We ran r2SCAN+rVV10 on TiO₂(101) (P4₂/mnm) grown on trigonal CaSb₂O₆(101̄1) and found that its work of separation is 1.27 J/m², its shortest distance across is 1.91 Å and its interface dipole is -0.00308 eV.
We ran r2SCAN+rVV10 on tetragonal Ba₂SnO₄(001) grown on orthorhombic perovskite BaTiO₃(100), lattice match 3 and found that its work of separation is 1.18 J/m², its shortest distance across is 1.83 Å and its interface dipole is -2.70 eV.
When rhombohedral Ti₈C₅(011̄2) grown on C49 ZrSi₂(010) is calculated with r2SCAN+rVV10, the work of separation is 3.33 J/m², the shortest distance across is 1.96 Å and the contact potential is -1.28 eV.
When I4/mmm SrGa4(112) on P-4m2 InGaAs2(100) [zincblende (110)] is calculated with r2SCAN+rVV10 (remark: this method failed a lab check: work of separation), the work of separation is 1.05 J/m².
When monoclinic HfSe₃(001) grown on tetragonal Ga₂AsP(001) [zincblende (100)] is calculated with r2SCAN+rVV10, the work of separation is 0.28 J/m², the shortest distance across is 2.56 Å and the interface dipole is 0.12 eV.
We ran r2SCAN+rVV10 on tetragonal AlInP₂(100) [zincblende (110)] grown on tetragonal Ga₂AsP(100) [zincblende (110)] and found that its work of separation is 2.16 J/m², its shortest distance across is 2.34 Å and its interface dipole is 0.00492 eV.
When the Mo(110)/polar orthorhombic hafnia-structured ZrO₂(100) interface is calculated with r2SCAN+rVV10 (remark: this method failed a lab check: a work of adhesion's change between two substrates), the work of separation is 2.21 J/m², the work of adhesion (at most twice the metal's surface energy) is 2.21 J/m² and the contact angle is 110 degrees.
When cubic Mo₃Ge(111) grown on fcc Cu(111), lattice match 3 is calculated with r2SCAN+rVV10, the work of separation is 3.58 J/m², the shortest distance across is 2.55 Å and the contact potential is -0.766 eV.
When the Mg(0001)/CoSi(110) interface is calculated with r2SCAN+rVV10, the work of separation is 2.02 J/m², the work of adhesion (at most twice the metal's surface energy) is 1.33 J/m², the contact angle is 0 degrees and the spacing is 1.69 Å.
When fcc Ni(100) grown on orthorhombic CaTiO₃(010) is calculated with r2SCAN+rVV10 (remark: this method failed a lab check: work of separation), the work of separation is 2.07 J/m².
We ran r2SCAN+rVV10 on P-3m1 Zr5Te6(10-10) on R-3m NaYS2(0001) (remark: this method failed a lab check: work of separation) and found that its work of separation is 0.284 J/m².
When hexagonal YCu₅(101̄0) grown on hexagonal CdS(101̄0) is calculated with r2SCAN+rVV10 (remark: this method failed a lab check: work of separation), the work of separation is 1.69 J/m².
When cubic BAs(111)B grown on hexagonal CaAgP(0001) is calculated with r2SCAN+rVV10, the work of separation is 1.15 J/m² and the shortest distance across is 2.38 Å.
When cubic HfW₂(110) grown on cubic TiN(100) is calculated with r2SCAN+rVV10, the work of separation is 3.14 J/m², the shortest distance across is 2.09 Å and the contact potential is 1.40 eV.
We ran r2SCAN+rVV10 on bcc Cr(100) grown on orthorhombic AuSn₄(010) and found that its work of separation is 2.52 J/m², its shortest distance across is 2.83 Å and its contact potential is -0.53 eV.
When tetragonal MgH₂(110) grown on cubic BaSnO₃(110), lattice match 2 is calculated with r2SCAN+rVV10, the work of separation is 1.71 J/m², the shortest distance across is 1.78 Å and the interface dipole is 0.0599 eV.
When Pnnm CuSe2(101) on Fm-3m GeTe(100) is calculated with r2SCAN+rVV10 (remark: this method failed a lab check: work of separation), the work of separation is 0.58 J/m².
When hexagonal CdS(101̄0) grown on cubic SnF₃(100) is calculated with r2SCAN+rVV10, the work of separation is 0.325 J/m², the shortest distance across is 2.25 Å and the interface dipole is -0.438 eV.
We ran r2SCAN+rVV10 on cubic PbTe(100) grown on B1 LiF(100) and found that its work of separation is 0.269 J/m², its shortest distance across is 3.32 Å and its interface dipole is 0.349 eV.
When orthorhombic Rb₂PtS₂(011) grown on monoclinic ZrS₃(001) is calculated with r2SCAN+rVV10, the work of separation is 0.393 J/m², the shortest distance across is 3.28 Å and the interface dipole is -2.06 eV.
We ran r2SCAN+rVV10 on tetragonal NbRu(101) grown on cubic BaZrO₃(100) (remark: this method failed a lab check: work of separation) and found that its work of separation is 2.31 J/m².
When cementite-type Cr₃C(001) grown on monoclinic V₂O₅(001) is calculated with r2SCAN+rVV10 (remark: this method failed a lab check: work of separation), the work of separation is 3.62 J/m².
We ran r2SCAN+rVV10 on Pnnm PtGe2(010) on P42/nmc Zn3P2(001) (remark: this method failed a lab check: work of separation) and found that its work of separation is 1.17 J/m².
We ran r2SCAN+rVV10 on face-centered cubic Al(111) grown on cubic GaSb(110) (remark: this method failed a lab check: work of separation) and found that its work of separation is 0.876 J/m².